Calculated properties

Within r2SCAN, Ba2 Cr1 O6 Os1 in R3̄m is found to have a unit cell volume (hexagonal axes, Z = 6) of 802.2 Å³ and a volume per atom of 13.37 Å³.
WCo in Pmma was studied in r2SCAN+rVV10, where its unit cell volume (4 atoms) equals 50.65 Å³.
MgHfZn in P4/nmm was studied in r2SCAN, where its unit cell volume equals 114.9 Å³, its number of formula units Z equals 2 and its volume per atom equals 19.14 Å³.
zinc telluride (ZnTe) in F4̄3m was studied in PET-OMAD-S (machine-learned potential), where its unit cell volume equals 224.1 Å³ and its number of atoms in the cell equals 8.
Within HSE06, Ca1 Ga3 Li1 in I4̄m2 is found to have a unit cell volume of 197.3 Å³ and a number of formula units Z of 2.
NaGeS2 in P-1 was studied in HSE06, where its unit cell volume (24 atoms) equals 606.2 Å³.
B1 Ga1 Sb2 in R3m was studied in vdW-DF-C09, where its unit cell volume (hexagonal axes) equals 282.3 Å³, its number of formula units Z equals 3 and its volume per atom equals 23.52 Å³.
Within PBEsol, In1 S2 Sc1 Se1 in P2/m is found to have a unit cell volume (5 atoms) of 112.4 Å³.
Mo1 S1 Te1 in P6̄m2 was studied in LDA, where its unit cell volume equals 123.0 Å³ and its number of atoms in the cell equals 6.
Within PBEsol, Ag1 Au1 In2 Te4 in Fmm2 is found to have a unit cell volume (32 atoms) of 1061 Å³.
Au1 In2 La3 in P4/mmm was studied in LDA, where its unit cell volume equals 163.7 Å³ and its number of atoms in the cell equals 6.
MgZrN2 in I41/amd was studied in r2SCAN, where its unit cell volume (Z = 4) equals 183.0 Å³.
Ag4 Sb2 Sr1 in R3̄m was studied in MACE-MPA-0 (machine-learned potential), where its unit cell volume (hexagonal axes) equals 502.6 Å³ and its number of formula units Z equals 3.
Ag1 La2 Sb4 in P4̄m2 was studied in r2SCAN+rVV10, where its unit cell volume equals 202.3 Å³ and its number of atoms in the cell equals 7.
As1 Be1 Li1 in P6₃mc was studied in MACE-MPA-0 (machine-learned potential), where its unit cell volume (6 atoms) equals 83.19 Å³ and its volume per atom equals 13.87 Å³.
F2 S1 Ti1 in P4/mmm was studied in AM05, where its unit cell volume (4 atoms) equals 70.24 Å³.
Within r2SCAN, Al5S6 in C2/m is found to have a unit cell volume of 380.9 Å³ and a number of atoms in the cell of 22.
Within r2SCAN0, Ag2 Ge1 S3 in Cc is found to have a unit cell volume of 533.3 Å³ and a number of atoms in the cell of 24.
Within r2SCAN+rVV10, Hg1 Lu2 S2 Se2 in C2/m is found to have a unit cell volume of 356.4 Å³ and a number of formula units Z of 2.
Within r2SCAN, Ag2Te3 in Immm is found to have a unit cell volume (10 atoms) of 288.3 Å³ and a volume per atom of 28.83 Å³.
N1 Nb1 V2 in C2/m was studied in PBEsol, where its unit cell volume equals 97.24 Å³ and its number of formula units Z equals 2.
C14 TiCr₂ in P6₃/mmc was studied in HSE06, where its unit cell volume equals 155.7 Å³ and its number of formula units Z equals 4.
Within PET-OMat-S (machine-learned potential), Ir3 Mn3 Sn2 in P4mm is found to have a unit cell volume of 123.9 Å³ and a number of atoms in the cell of 8.
silver tantalate (AgTaO₃) in Pmmm was studied in r2SCAN, where its unit cell volume equals 80.10 Å³ and its number of atoms in the cell equals 5.
Within LDA, CdGaAsSe in R3m is found to have a unit cell volume (hexagonal axes, Z = 3) of 294.6 Å³ and a volume per atom of 24.55 Å³.
magnesium silicofluoride (MgSiF₆) in R3̄ was studied in r2SCAN, where its unit cell volume (hexagonal axes) equals 268.6 Å³ and its number of formula units Z equals 3.
Within optB86b-vdW, Ti2GaN in P63/mmc is found to have a unit cell volume of 102.9 Å³, a number of formula units Z of 2 and a volume per atom of 12.86 Å³.
ordered SrS₀.₅Se₀.₅ in P4/mmm was studied in r2SCAN-L, where its unit cell volume equals 116.0 Å³ and its number of atoms in the cell equals 4.
N64 Sc1 Ta63 in Fm3̄m was studied in r2SCAN, where its unit cell volume (512 atoms) equals 5478 Å³ and its volume per atom equals 10.70 Å³.
BaPb5 in P6/mmm was studied in HISS, where its unit cell volume (Z = 1) equals 197.8 Å³.
Cl2 Hg1 Mn1 in C2/m was studied in PBEsol, where its unit cell volume equals 203.8 Å³ and its number of atoms in the cell equals 8.
Within HSEsol, Al1 Bi11 In20 Se48 in F222 is found to have a unit cell volume of 8957 Å³ and a number of atoms in the cell of 320.